[r2SCAN+rVV10] Ba2TaAs3 (No. 63), 600 K: upper cut-off frequency enclosing 50% of the integrated spectral thermal conductivity κ(ω) for 100 nm grains = 52 1/cm, upper cut-off frequency enclosing 90% of the integrated spectral thermal conductivity κ(ω) for 100 nm grains = 124 1/cm
[r2SCAN meta-GGA] strontium metaniobate (SrNb2O6) (No. 14), 600 K: upper cut-off frequency enclosing 50% of the integrated spectral thermal conductivity κ(ω) for 100 nm grains = 76 1/cm, upper cut-off frequency enclosing 90% of the integrated spectral thermal conductivity κ(ω) for 100 nm grains = 282 1/cm
[r2SCAN+rVV10] Ta2PdSe2S4 (No. 12), 600 K: upper cut-off frequency enclosing 50% of the integrated spectral thermal conductivity κ(ω) for 100 nm grains = 59 1/cm, upper cut-off frequency enclosing 90% of the integrated spectral thermal conductivity κ(ω) for 100 nm grains = 152 1/cm
[r2SCAN+U] barium cobalt niobate (Ba3CoNb2O9) (No. 164), 600 K: upper cut-off frequency enclosing 50% of the integrated spectral thermal conductivity κ(ω) for 100 nm grains = 82 1/cm, upper cut-off frequency enclosing 90% of the integrated spectral thermal conductivity κ(ω) for 100 nm grains = 326 1/cm
[r2SCAN meta-GGA] Li2BeSiS4 (No. 82), 600 K: upper cut-off frequency enclosing 50% of the integrated spectral thermal conductivity κ(ω) for 100 nm grains = 89 1/cm, upper cut-off frequency enclosing 90% of the integrated spectral thermal conductivity κ(ω) for 100 nm grains = 199 1/cm
[r2SCAN+U] GdCrTeO6 (No. 163), 300 K: upper cut-off frequency enclosing 50% of the integrated spectral thermal conductivity κ(ω) for 100 nm grains = 89 1/cm, upper cut-off frequency enclosing 90% of the integrated spectral thermal conductivity κ(ω) for 100 nm grains = 325 1/cm
[r2SCAN meta-GGA] TaIrSi (No. 216), 300 K: upper cut-off frequency enclosing 50% of the integrated spectral thermal conductivity κ(ω) for 100 nm grains = 97 1/cm, upper cut-off frequency enclosing 90% of the integrated spectral thermal conductivity κ(ω) for 100 nm grains = 168 1/cm
[r2SCAN+rVV10] YSiTe3 (No. 162), 300 K: upper cut-off frequency enclosing 50% of the integrated spectral thermal conductivity κ(ω) for 100 nm grains = 39 1/cm, upper cut-off frequency enclosing 90% of the integrated spectral thermal conductivity κ(ω) for 100 nm grains = 89 1/cm
[r2SCAN meta-GGA] Al4TiO8 (No. 12), 300 K: upper cut-off frequency enclosing 50% of the integrated spectral thermal conductivity κ(ω) for 100 nm grains = 179 1/cm, upper cut-off frequency enclosing 90% of the integrated spectral thermal conductivity κ(ω) for 100 nm grains = 377 1/cm
[r2SCAN+U] Sr3Cr2O6 (No. 139), 300 K: upper cut-off frequency enclosing 50% of the integrated spectral thermal conductivity κ(ω) for 100 nm grains = 102 1/cm, upper cut-off frequency enclosing 90% of the integrated spectral thermal conductivity κ(ω) for 100 nm grains = 374 1/cm
[r2SCAN meta-GGA] AuO (No. 15), 600 K: upper cut-off frequency enclosing 50% of the integrated spectral thermal conductivity κ(ω) for 100 nm grains = 79 1/cm, upper cut-off frequency enclosing 90% of the integrated spectral thermal conductivity κ(ω) for 100 nm grains = 179 1/cm
[r2SCAN+rVV10] ZnInAsSe (No. 160), 600 K: upper cut-off frequency enclosing 50% of the integrated spectral thermal conductivity κ(ω) for 100 nm grains = 49 1/cm, upper cut-off frequency enclosing 90% of the integrated spectral thermal conductivity κ(ω) for 100 nm grains = 105 1/cm